Calculated properties

[PBEsol on HSE06 bands + SOC] ZrSe3 (space group P21/m, monoclinic), p-type carriers: drift mobility at 300 K = 65 cm² V⁻¹ s⁻¹, μw (300 K) = 68 cm² V⁻¹ s⁻¹, diffusivity D (T = 300 K) = 1.7 cm²/s, τm(300 K) = 22 fs, percentage of resistivity due to acoustic-phonon scattering, rounded to the nearest 5 percent = 5, transport effective mass at 300 K = 0.60 m_e
[PBEsol on HSE06 bands] BaZn(CO3)F2 (space group P63/m), electrons: drift mobility at 300 K = 23 cm² V⁻¹ s⁻¹, μw (300 K) = 8.8 cm² V⁻¹ s⁻¹, diffusivity D (T = 300 K) = 0.59 cm²/s, τm(300 K) = 7.0 fs, percentage of resistivity due to acoustic-phonon scattering, rounded to the nearest 5 percent = 0.00, transport effective mass at 300 K = 0.53 m_e